First-principles data

[r²SCAN] tetragonal Sc₄NiBi₂ (I4/mcm, No. 140): Sc 3d contribution to N(EF) in states per eV per Sc atom = 0.25, Ni 3d contribution to N(EF) in states per eV per Ni atom = 0.019, Bi 6s contribution to N(EF) in states per eV per Bi atom = 0.001, Bi 6p contribution to N(EF) in states per eV per Bi atom = 0.014
[r²SCAN] Zr4AuGa3 (Pmm2): Zr 4d contribution to N(EF) in states per eV per Zr atom = 1.25, Au 5d contribution to N(EF) in states per eV per Au atom = 0.22, Ga 4s contribution to N(EF) in states per eV per Ga atom = 0.010, Ga 4p contribution to N(EF) in states per eV per Ga atom = 0.23
[r²SCAN] orthorhombic VFePt (Cmcm, No. 63): V 3d contribution to N(EF) in states per eV per V atom = 0.82, Fe 3d contribution to N(EF) in states per eV per Fe atom = 0.39, Pt 5d contribution to N(EF) in states per eV per Pt atom = 0.29
[r²SCAN] monoclinic Sc₃OsC₄ (C2/m, No. 12): Sc 3d contribution to N(EF) in states per eV per Sc atom = 0.19, Os 5d contribution to N(EF) in states per eV per Os atom = 0.42, C 2p contribution to N(EF) in states per eV per C atom = 0.15
[r²SCAN] Sr2Pd4Ge3Si (P-4m2): Sr 4d contribution to N(EF) in states per eV per Sr atom = 0.41, Pd 4d contribution to N(EF) in states per eV per Pd atom = 0.27, Ge 4s contribution to N(EF) in states per eV per Ge atom = 0.046, Ge 4p contribution to N(EF) in states per eV per Ge atom = 0.53, Si 3p contribution to N(EF) in states per eV per Si atom = 0.42
[r²SCAN] ZrNb3 (Cmcm): Zr 4d contribution to N(EF) in states per eV per Zr atom = 1.08, Nb 4d contribution to N(EF) in states per eV per Nb atom = 1.11
[r²SCAN] α-Ta₃P: Ta 5d contribution to N(EF) in states per eV per Ta atom = 0.58, P 3p contribution to N(EF) in states per eV per P atom = 0.067
[r²SCAN] Ni3Pd3S8 (R-3m): Ni 3d contribution to N(EF) in states per eV per Ni atom = 0.44, Pd 4d contribution to N(EF) in states per eV per Pd atom = 0.38, S 3p contribution to N(EF) in states per eV per S atom = 0.39
[r²SCAN] rhombohedral Cd₃InCr₈S₁₆ (R3m, No. 160): Cd 4d contribution to N(EF) in states per eV per Cd atom = 0.003, In 5s contribution to N(EF) in states per eV per In atom = 0.30, In 5p contribution to N(EF) in states per eV per In atom = 0.19, Cr 3d contribution to N(EF) in states per eV per Cr atom = 0.51, S 3p contribution to N(EF) in states per eV per S atom = 0.097
[r²SCAN] tetragonal MnNi₁₅Al₄ (P4/mmm, No. 123): Mn 3d contribution to N(EF) in states per eV per Mn atom = 0.32, Ni 3d contribution to N(EF) in states per eV per Ni atom = 0.53, Al 3p contribution to N(EF) in states per eV per Al atom = 0.14
[r2SCAN+rVV10] monoclinic Tc₂Cl₈F (C2/m, No. 12): Tc 4d contribution to N(EF) in states per eV per Tc atom = 1.32, Cl 3p contribution to N(EF) in states per eV per Cl atom = 0.52, F 2p contribution to N(EF) in states per eV per F atom = 0.023
[r²SCAN] tetragonal Zr₂Pd₂In (P4/mbm, No. 127): Zr 4d contribution to N(EF) in states per eV per Zr atom = 0.79, Pd 4d contribution to N(EF) in states per eV per Pd atom = 0.14, In 5s contribution to N(EF) in states per eV per In atom = 0.021, In 5p contribution to N(EF) in states per eV per In atom = 0.35
[r²SCAN] Th5Ge4As (I4/m): Th 6d contribution to N(EF) in states per eV per Th atom = 0.29, Th 5f contribution to N(EF) in states per eV per Th atom = 0.17, Ge 4s contribution to N(EF) in states per eV per Ge atom = 0.004, Ge 4p contribution to N(EF) in states per eV per Ge atom = 0.18, As 4s contribution to N(EF) in states per eV per As atom = 0.003, As 4p contribution to N(EF) in states per eV per As atom = 0.078
[r2SCAN+rVV10] Ti13Te24 (P-1): Ti 3d contribution to N(EF) in states per eV per Ti atom = 1.11, Te 5s contribution to N(EF) in states per eV per Te atom = 0.008, Te 5p contribution to N(EF) in states per eV per Te atom = 0.15
[r²SCAN] orthorhombic Sr₃RhAu₂ (Pnma, No. 62): Sr 4d contribution to N(EF) in states per eV per Sr atom = 0.53, Rh 4d contribution to N(EF) in states per eV per Rh atom = 0.64, Au 5d contribution to N(EF) in states per eV per Au atom = 0.068
[r²SCAN] MgPd5Al2 (Pbam): Pd 4d contribution to N(EF) in states per eV per Pd atom = 0.12, Al 3p contribution to N(EF) in states per eV per Al atom = 0.30